ordered Ba₀.₅Ca₀.₅O in R3̄m
functional: r2SCAN, quasi-harmonic to first order, at constant pressure, with the electrons' part, if any
r2SCAN isobaric heat capacity at 300 K: 46.2 J/(mol K)

Nb₄C₂BiS in P6̄m2
functional: r2SCAN
distance to the convex hull: 79 meV/atom
E_coh: 6.40 eV/atom
total density of states (TDOS) at EF: 0.51 per eV per atom
bare electronic specific heat coefficient γ: 9.68 mJ/(mol K²)
volumetric mass density: 8.65 g/cc
SOC-corrected formation energy: -0.615 eV/atom

TiNi₁₂Ge₃ in P4/mmm
functional: r2SCAN
distance to the convex hull: 2 meV/atom
E_coh: 4.81 eV/atom
total density of states (TDOS) at EF: 0.48 per eV per atom
bare electronic specific heat coefficient γ: 18.1 mJ/(mol K²)
volumetric mass density: 9.06 g/cc

MoIr₂Co(100) surface in I4/mmm, 3.8 Å thick film
functional: PBEsol+DMFT
electronic specific heat coefficient Cel/T: 53.08 mJ/(mol K²)

epsilon-NbN in P63/mmc
functional: PBEsol+DMFT
electronic specific heat coefficient Cel/T: 3.630 mJ/(mol K²)
expt.: NbN (phase not stated): Sommerfeld coefficient = 2.6 mJ/(mol K²) (low-temperature specific heat)

Cu₂MgSbS₄ in I4̄2m
functional: r2SCAN
distance to the convex hull: 121 meV/atom
E_coh: 3.53 eV/atom
total density of states (TDOS) at EF: 0.43 per eV per atom
bare electronic specific heat coefficient γ: 8.00 mJ/(mol K²)
volumetric mass density: 3.91 g/cc
SOC-corrected formation energy: -0.547 eV/atom

Sc₆PdPt₅ in Cmmm
functional: r2SCAN
distance to the convex hull: 8 meV/atom
E_coh: 5.97 eV/atom
total density of states (TDOS) at EF: 0.55 per eV per atom
bare electronic specific heat coefficient γ: 15.5 mJ/(mol K²)
volumetric mass density: 10.55 g/cc
SOC-corrected formation energy: -1.228 eV/atom

Zr₄ON₃ in Cmmm
functional: r2SCAN
distance to the convex hull: 78 meV/atom
E_coh: 7.11 eV/atom
total density of states (TDOS) at EF: 0.34 per eV per atom
bare electronic specific heat coefficient γ: 6.40 mJ/(mol K²)
volumetric mass density: 7.25 g/cc

CaCdF4 in P4/mmm
functional: r2SCAN
directionally averaged linear coefficient of thermal expansion (CTE) at 300 K: 16.05 ×10⁻⁶ K⁻¹
Grüneisen coefficient at a temperature of 300 K: 1.796
CP(T = 300 K): 135.30 J/(mol K)
entropy S at T = 298.15 K: 147.00 J/(mol K)

wurtzite HgSe
functional: r2SCAN+rVV10
distance to the convex hull: 29 meV/atom
E_coh: 1.95 eV/atom
total density of states (TDOS) at EF: 0.007 per eV per atom
bare electronic specific heat coefficient γ: 0.032 mJ/(mol K²)
volumetric mass density: 8.00 g/cc
SOC-corrected formation energy: -0.237 eV/atom
expt.: HgSe (F-43m): cohesive energy = 80 kcal/mol, density = 8.25 g/cm³ (300 K), formation enthalpy = -43.3 kJ/mol

ScCr₆GaGe₅ in Pm
functional: r2SCAN
E_coh: 3.80 eV/atom
total density of states (TDOS) at EF: 0.30 per eV per atom
bare electronic specific heat coefficient γ: 9.2 mJ/(mol K²)
volumetric mass density: 6.60 g/cc

Sr7Ru4O19 in C2/m
functional: r2SCAN
Cv(50 K): 132 J/(mol K)
Cv(100 K): 300 J/(mol K)
Cv(200 K): 504 J/(mol K)
Cv(298 K): 606 J/(mol K)
Cv(600 K): 705 J/(mol K)
Cv(1000 K): 732 J/(mol K)

BiCo₂GaO₅ in Pca2₁
functional: PET-OMat, harmonic, at constant volume, on a structure that the potential relaxed and DFT didn't
constant-volume heat capacity CV at 298 K (MLIP, harmonic approximation): 183.6 J/(mol K)

BaYFeO4 in Pnma
functional: r2SCAN+U
phonon entropy at 50 K: 10.5 J/(mol K)
phonon entropy at 100 K: 39.9 J/(mol K)
phonon entropy at 200 K: 105.0 J/(mol K)
phonon entropy at 298 K: 158.2 J/(mol K)
phonon entropy at 600 K: 267.4 J/(mol K)
phonon entropy at 1000 K: 354.2 J/(mol K)

ZnCr₂O₆ in C2/m
functional: r2SCAN+U
phonon entropy at 50 K: 13.5 J/(mol K)
phonon entropy at 100 K: 45.9 J/(mol K)
phonon entropy at 200 K: 116.1 J/(mol K)
phonon entropy at 298 K: 174.6 J/(mol K)
phonon entropy at 600 K: 304.2 J/(mol K)
phonon entropy at 1000 K: 411.3 J/(mol K)

AuInTe2 in I-42m
functional: r2SCAN+rVV10
Cv(50 K): 55.2 J/(mol K)
Cv(100 K): 81.2 J/(mol K)
Cv(200 K): 94.4 J/(mol K)
Cv(298 K): 97.2 J/(mol K)
Cv(600 K): 99.2 J/(mol K)
Cv(1000 K): 99.6 J/(mol K)